First-principles data

crystal & symmetry & case & functional & remark & strain perpendicular to the (001) plane [%] \\
\hline
MnFe₂PtNi₂ & #99 & +1% biaxial strain in the (001) plane & DFT (PBEsol) & doubtful & -1.086 \\
Ti₂MnIr₂PdAl₂ & #115 & +1.6% biaxial strain in the (001) plane & DFT (r2SCAN) & - & -1.852 \\
SrMgPtGe₂ & #119 & +2.25% biaxial strain in the (001) plane & DFT (r2SCAN) & - & -1.690 \\
EuSrTi2O6 & I-42m & +0.75% biaxial strain in the (001) plane & DFT (PBEsol) & - & -0.515 \\
Pt₅Au & #123 & -1.2% biaxial strain in the (001) plane & DFT (r2SCAN) & - & 1.832 \\
La₄Pd₃O₈ & #139 & -0.8% biaxial strain in the (001) plane & DFT (r2SCAN) & - & 0.472 \\